Task: estimate the Meep, on r²SCAN with the gap of HSE06 result for zincblende MgSe.
Answer: wire-grid ER (365 nm) 0.1 dB and wire-grid pass-axis transmission (365 nm) 96 %